First-principles data

r²SCAN+U predicts that MnNbO4 [P2/c] has a cell volume (Z = 2) of 131.6 Å³ and a volume per atom of 10.97 Å³.